DFT results

interstitial F at the TiN(001)/Si(001) interface, at a coverage of 1.35 × 10¹⁴ atoms cm⁻² | hybrid DFT (HSE06) (remark: the contact is strongly strained; an idealized interface; the same calculation in r2SCAN failed its lab check) | energy of an interstitial in bulk Si relative to the main interface site 2.59 eV | energy at an interstitial site in the interface with respect to the main interfacial site 0.00 eV | energy difference, bulk interstitial in TiN minus principal interface site 5.39 eV
BiScTeO6 (space group P-31c) | DFT (r2SCAN) | magnitude of e²qQ/h at the O site 6.68 MHz | O NQR frequency ν_NQR (highest line) 1.94 MHz
Zr3ON (space group R-3) | DFT (r2SCAN) | Drude plasma frequency 2.93 eV | RMS Fermi velocity 3.06 ×10⁵ m/s | product of electrical resistivity ρ and carrier mean free path λ 18.7 ×10⁻¹⁶ Ω m² | lowest plasma frequency ωp 2.60 eV | largest intraband plasma frequency 3.51 eV | resistivity × MFP along the best axis 13.1 ×10⁻¹⁶ Ω m²
BaAuO2 (barium gold oxide) (space group C2/m) | DFT (r2SCAN) | conduction-band effective mass 19° off the bc-plane normal 0.83 m0 | electron effective mass along b 2.9 m0 | electron effective mass in a direction tilted 19 degrees from the c axis 4.0 m0
BaTeS3 (space group Pnma), H_i | r²SCAN+rVV10 with HSE06 band edges | (+/-) defect level above the top of the valence band 1.58 eV | (+/-) defect level below the bottom of the conduction band 1.10 eV
FrCe2Br8 (francium cerium bromide) (space group P-1) | r²SCAN+U | opposite-spin valence band edge below the VBM 0.54 eV | onset of opposite-spin states above the bottom of the conduction band 1.63 eV
SrHf(BO3)2 (space group R-3) | DFT (r2SCAN) (remark: without LO-TO splitting) | maximum zone-center phonon frequency (no LO-TO splitting) 1254 cm^-1
glassy Ge-Bi-Si-O (cation ratio Ge:Bi:Si = 60:34:6) | r²SCAN with HSE06's shift (remark: a learned potential made the glass) | calculated Tauc gap energy ET 4.253 eV | refractive index (633 nm) 1.962